When In2Sn9Sr3 in Immm, No. 71 is calculated with r²SCAN, the real part of the dielectric function at 633 nm is -12 and the ε″(633 nm) is 27.
We ran r²SCAN with HSE06 band edges on Ni on W's site in Ca3WO6 in R-3 (site 3a at 0 0 0) and found that its (4-/3-) charge transition level above the VBM is 4.74 eV and its (4-/3-) charge transition level below the CBM is 0.14 eV.
When holes in aluminum phosphate in P6222, No. 180 is calculated with HSE06 + spin-orbit coupling, the highest power factor normalised by the relaxation time at room temperature is 23 ×10¹⁰ W/(m K² s), the highest power factor normalised by the relaxation time at 600 K is 29 ×10¹⁰ W/(m K² s) and the highest power factor normalised by the relaxation time at 900 K is 30 ×10¹⁰ W/(m K² s).
When PbRuTeO6 in P312 (at 2.5 GPa) is calculated with vdW-DF2, the lowest zone-center optical phonon frequency (negative if imaginary) is 86.81 cm^-1.
We ran r²SCAN on As3Ba2GePt4 in P-4m2, No. 115 and found that its ħω_p is 4.02 eV, its root-mean-square Fermi velocity is 4.77 ×10⁵ m/s, its bulk resistivity × electron mean free path is 15.9 ×10⁻¹⁶ Ω m², its minimum plasma frequency is 2.26 eV, its largest principal value of ω_p is 4.66 eV and its ρλ along the most favorable axis is 12.0 ×10⁻¹⁶ Ω m².
We ran r²SCAN+U on LiMo3O12Sr4 in Im-3m, No. 229 and found that its energy above the convex hull is 11 meV atom⁻¹ and its mass per unit volume is 5.49 g/cm^3.
When ThSi2-type yttrium disilicide in I41/amd, No. 141 (-0.5% biaxial strain in the (110) plane) is calculated with r²SCAN+rVV10, the D(E) averaged from about 0.2 eV below to about 0.2 eV above E_F is 0.407 states/eV per atom.
We ran r²SCAN+rVV10 on CdNaRbSe2 in P3m1, No. 156 and found that its unsigned quadrupole coupling constant (QCC) of Na is 2.57 MHz, its highest NQR transition frequency for Na is 1.29 MHz, its V_zz(Cd) is -5.92 ×10²¹ V/m² and its electric field gradient asymmetry η at the cadmium nucleus is 0.00.
We ran r²SCAN, from the Fermi surface on CuScSi in P-62m, No. 189 and found that its average unscreened plasma frequency is 2.15 eV.
We ran r²SCAN on SbTiZr in I4/mmm, No. 139 and found that its d_NN(Ti–Ti) is 2.83 angstrom, its NN Ti–Sb separation is 2.85 angstrom and its NN Zr–Sb separation is 2.92 angstrom.
When AgFe2Mo3O12 in P-1, No. 2 is calculated with r²SCAN+U, the V_zz(Ag) is 5.95 ×10²¹ V/m² and the electric field gradient asymmetry η at the silver nucleus is 0.63.
We ran r²SCAN on C2InSiV4 in P-6m2, No. 187 and found that its D(E) averaged from about 0.2 eV below to about 0.2 eV above E_F is 0.597 states/eV per atom.
We ran r²SCAN+U on cerium gallate in Pnma, No. 62 and found that its magnetic moment per atom is 0.20 μ_B/atom.
We ran r²SCAN with HSE06 band edges on a MoP/H-terminated diamond(111) Schottky junction (remark: this method failed its lab check) and found that its electron Schottky barrier is 4.77 eV and its hole Schottky barrier is 0.53 eV.
When C2CrMoTaV in Pm, No. 6 (2 + 2 superlattice) is calculated with r²SCAN, the mean interatomic distance between chromium and its 3 nearest neighbouring atoms is 2.002 angstrom and the mean interatomic distance between vanadium and its 3 nearest neighbouring atoms is 2.049 angstrom.
We ran r²SCAN+U on CrF6Sr2 in P42/mnm, No. 136 and found that its energy separation to the next valence band of the same spin is 0.00 eV.
We ran r²SCAN on La3Co3Sn in P63/m and found that its La 5d partial density of states at the Fermi level per eV per La atom is 0.63, its La 4f partial density of states at the Fermi level per eV per La atom is 0.069, its Co 3d partial density of states at the Fermi level per eV per Co atom is 0.62, its Sn 5s partial density of states at the Fermi level per eV per Sn atom is 0.024 and its Sn 5p partial density of states at the Fermi level per eV per Sn atom is 0.47.
When TlCaZrF7 in Cmcm is calculated with r²SCAN, the V_zz(Tl) is -6.58 ×10²¹ V/m², the electric field gradient asymmetry η at the thallium nucleus is 0.64, the V_zz(Ca) is -1.37 ×10²¹ V/m², the electric field gradient asymmetry η at the calcium nucleus is 0.83, the unsigned quadrupole coupling constant (QCC) of Ca is 1.35 MHz and the highest NQR transition frequency for Ca is 0.268 MHz.
We ran r²SCAN on Sc4InGeN2 in P-6m2 and found that its NN Sc–N separation is 2.23 angstrom, its NN Sc–Ge separation is 2.86 angstrom and its NN Sc–In separation is 3.14 angstrom.
We ran r²SCAN on BO6TaTi in P-421m, No. 113 and found that its mass per unit volume is 6.82 g/cm^3, its energy relative to competing phases is 261 meV atom⁻¹ and its cohesive energy (E_coh) is 6.76 eV per atom.
We ran GGA-PBEsol on a gallium atom occupying a mercury lattice site in HgMnTe2 in R-3m, No. 166 (1 in 7) and found that its energy of substitution is 0.17 eV.
We ran HSE on the C 1s core level of Sc3SnC in Pm-3m and found that its binding energy relative to the Fermi level is 281.61 eV.
We ran r²SCAN on F6RhZn in P-31c, No. 163 and found that its magnetic moment per atom is 0.00 μ_B/atom.
When TaPt6Al in P4/mmm is calculated with r²SCAN, the ρλ along the worst axis is 57.0 ×10⁻¹⁶ Ω m².
We ran r²SCAN+rVV10 on CsSmTe3Zn in Cmcm, No. 63 and found that its effective mass of holes in the a direction is 0.18 m_e, its hole effective mass along [001] is 1.7 m_e and its b-axis hole effective mass is 2.2 m_e.
We ran r²SCAN + spin-orbit coupling on Ba2LaSbO6 in C2/m and found that its valence-band spin-splitting energy is 0.00 meV, its α (VB spin splitting) is 0.00 eV Å, its SOC-induced conduction-band spin splitting is 0.00 meV and its conduction-band spin-splitting coefficient α is 0.00 eV Å.
We ran GGA-PBEsol on AlCoRh2 in Fm-3m, No. 225 and found that its formation energy is -0.43 eV per atom.
We ran r²SCAN on GdOSbZn in P4/nmm, No. 129 and found that its n-type DOS effective mass is 0.59 m_e, its effective conduction band density of states (300 K) is 1.1e+19 per cm³, its ΔE to next CB (same spin) is 0.00 eV, its effective mass of holes is 0.33 m_e, its hole density-of-states effective mass is 2.4 m_e and its VB effective density of states at room temperature is 9.1e+19 per cm³.
We ran HSE on Mn2FeSnO6 in P1 and found that its max abs(m) in Mn atomic spheres is 4.08 Bohr magnetons, its max abs(m) in Fe atomic spheres is 3.94 Bohr magnetons and its max abs(m) in O atomic spheres is 0.10 Bohr magnetons.
When MnTe3Zn2 in Cc, No. 9 is calculated with r²SCAN+rVV10 and PBEsol+U, the largest squared electromechanical coupling factor for thickness-shear vibration is 0.1 %, the maximum effective transverse piezoelectric coefficient e_31,f is 0.05 C/m² and the largest energy harvesting figure of merit e_31,f²/ε is 0.02 GPa.
We ran r²SCAN on Sb-121 Moessbauer spectrometry of GaSbY2Zr2 in I4mm, No. 107 and found that its Sb isomer shift δ (vs. InSb) is 1.98 mm/s, its quadrupole coupling eQV_zz at the Sb site is -0.70 mm/s, its V_zz(Sb) is 1.60 ×10²¹ V/m² and its electric field gradient asymmetry η at the antimony nucleus is 0.00.
We ran HSE on Ag2ClF2 in Fddd and found that its calculated VBM–CBM gap is 0.90 eV.